First-principles data

r²SCAN run on monoclinic Ir2Mn [Cm, #8] (remark: metallic, and in good metals electrons carry most of the heat) finished: Pugh ratio (K/G) = 1.85, v_l = 5.00 km s⁻¹, transverse speed of sound = 2.80 km s⁻¹, v_m = 3.12 km s⁻¹, Debye temperature T_D = 385 K, glass limit of κ_lat = 1.0 W/m-K
mBEEF run on tetragonal CdAgY2 [P4/mmm, #123], (001) in-plane biaxial strain of +1.2% (remark: doubtful) finished: ΔE vs. the undeformed cell = 2.238 meV/atom
r²SCAN run on orthorhombic Ti5P3 [Pnma, #62] finished: calculated band gap = 0.00 eV
r²SCAN run on LaRuIr2Al4 [R-3m] finished: 5d-projected electron count per Ir site in the occupied bands = 8.2, occupied Ir 5d band centre relative to E_F = -2.83 eV, 3p-projected electron count per Al site in the occupied bands = 2.1, occupied Al 3p band centre relative to E_F = -3.60 eV
r²SCAN run on CsCl-type PuRu [Pm-3m] finished: calculated band gap = 0.00 eV
r²SCAN+rVV10 run on β-Pb3(PO4)2 [R-3m] finished: E_hull = 5 meV/atom, cohesive energy = 5.12 eV per atom, density = 7.78 g/cm3, formation energy per atom including spin-orbit coupling = -2.021 eV per atom [experiment: Pb3(PO4)2 (hexagonal): formation enthalpy = -2655 kJ/mol; Pb3(PO4)2 (low-temperature monoclinic, C2/c): density = 7.43 g/cm³ (single crystal, X-ray density)]
r²SCAN run on tetragonal Rh4NdB4 [P42/nmc, #137] finished: Nd c-axis RMS displacement at 298 K = 0.062 Å, √⟨u_⊥c²⟩ of Nd at 298 K = 0.068 Å, Rh c-axis RMS displacement at 298 K = 0.067 Å, √⟨u_⊥c²⟩ of Rh at 298 K = 0.066 Å, B c-axis RMS displacement at 298 K = 0.084 Å, √⟨u_⊥c²⟩ of B at 298 K = 0.080 Å
MACE-MPA-0+D3(BJ) (machine-learned potential) run on trigonal Ta3NaLi2O9 [P-3m1, #164] finished: formation energy from the elements = -2.79 eV per atom